hexagonal ordered Na$_{0.5}$Li$_{0.5}$O in P6$_3$/mmc by PBEsol -> bulk elastic modulus 64 GPa
cubic ordered Mg$_{0.75}$Zn$_{0.25}$Te in P-43m by r2SCAN+rVV10 -> bulk elastic modulus 42 GPa
monoclinic WHfSe$_4$ in P2/m by rVV10 -> bulk elastic modulus 41 GPa
tetragonal ordered Ta$_2$W$_{0.5}$Mo$_{2.5}$ in P4/mmm by r2SCAN -> bulk elastic modulus 252 GPa
tetragonal BiInPt$_2$Zr$_2$ in I-42d by r2SCAN -> bulk elastic modulus 133 GPa
SrMnP2O7 in P21/c by r2SCAN+U -> bulk elastic modulus 68 GPa
orthorhombic HgCu$_2$SiS$_2$Se$_2$ in Fmm2 by PET-OMAD-S (machine-learned potential) -> bulk elastic modulus 72 GPa
tetragonal AgPd$_3$Ti$_8$ in P4/mmm by r2SCAN -> bulk elastic modulus 142 GPa